First-principles data

At the PET-OMAD-S+D3(BJ) (machine-learned potential) level, In2Al3P5 (space group No. 44) shows a conventional cell volume of 433.8 Å³, a number of formula units Z of 2 and a volume per atom of 21.69 Å³. According to vdW-DF2, MgYScHfO6 (space group No. 146) has a conventional cell volume (hexagonal axes) of 386.3 Å³ and a number of formula units Z of 3. According to GGA-PBEsol, BaZnInGa2 (space group No. 44) has a conventional cell volume of 230.2 Å³ and a number of formula units Z of 2. At the r²SCAN level, Y3ONTe2 (space group Pnma) shows a conventional cell volume of 654.1 Å³ and a number of formula units Z of 4.